Computed values

MoSi2-type Al₂Os ((110) plane strained biaxially by -1%) was studied in DFT (PBEsol), where its bulk modulus B equals 215 GPa.

K2V(BO3)2 (R-3m) was studied in r2SCAN+rVV10, where its formation enthalpy equals -2.5 eV/atom.

TaSiC2 (P3m1) was studied in DFT (LDA), where its DOS near E_F (about ±0.2 eV) equals 0.498 states/eV per atom and its average electron speed at the Fermi level equals 3.307 10⁵ m/s.

Within r2SCAN+D4, CH2I2 (Fmm2) is found to have a V/N of 23 A^3/atom.

ZnTe, doped with 10^17.5 cm⁻³ As, grown at 920 °C with anion share 0.38 was studied in HSE (33% exact exchange) defect energies in mass action, where its log₁₀ of the free-hole density n_h in cm⁻³ equals 17.42, its log₁₀ of the concentration of compensating charges in cm⁻³ equals 12.78 and its supersaturation of the dopant equals -0.914 eV.

Within DFT (r2SCAN), hexagonal lanthanum tribromide is found to have a theoretical density of 4.94 g cm⁻³, a decomposition energy (negative if stable) of -254 meV atom⁻¹ and a crystal binding energy relative to isolated atoms of 4.28 eV/atom. Experimentally, LaBr3 (P63/m) has a density of 5.057 g/cm³ (298 K) and a cohesive energy of 4.32 eV per atom (heats of formation).

In₂CaTe₄ (Cccm) was studied in r2SCAN+rVV10, where its V/N equals 34 A^3/atom.

AlIn₂AsTe₃ (Pm) was studied in DFT (PBE), where its net spin moment equals 0.0 Bohr magnetons per atom.